First-principles data

r2SCAN+rVV10+SOC gives W4S3Se5 (space group P3m1) an E_f of -0.72 eV per atom. r2SCAN+rVV10 gives LiMn3Se2S4 (space group P-3m1) an E_f of -0.89 eV per atom.